First-principles data

According to DFT-r2SCAN, tetragonal HfMn2Ni9 (P4/mmm) has a magnetic moment of 0.9 Bohr magnetons per atom.

According to LDA+U, tetragonal Tl2MnF4 (I4/mmm) (using the Cs2MnF4 cell parameters) has a magnetic moment of 0.7 Bohr magnetons per atom.